DFT results

With PET-OMat-S (machine-learned potential), we obtain for Gd3Ga5O12 garnet a cell volume (Z = 8) of 1960 Å³.

Calculations on Hf4S4TeSe3 in #1 with PBE+D3(BJ) (remark: doubtful: it relaxed to a cell whose proportions differ from the given one's by over 8%) yield a cell volume of 285.1 Å³, a number of formula units Z of 1 and a volume per atom of 23.76 Å³.

Calculations on YRu3AlSn in #194 with GGA-PBEsol yield a cell volume (Z = 2) of 214.3 Å³.

Calculations on Li2BaMg(PO4)2 in #147 with r²SCAN yield a cell volume of 155.1 Å³ and a number of formula units Z of 1.

With r²SCAN, we obtain for YFe2B2 in #139 a cell volume of 119.2 Å³ and a number of formula units Z of 2.

Calculations on CsScW2O8 in #164 with HSE yield a cell volume of 247.6 Å³, a number of atoms in the cell of 12 and a volume per atom of 20.63 Å³.

With r²SCAN, we obtain for KSr2ClF4 in P4mm a cell volume (8 atoms) of 161.3 Å³.

Calculations on LiBi2CuS4 in #63 with r²SCAN+rVV10 yield a cell volume of 704.0 Å³ and a number of formula units Z of 4.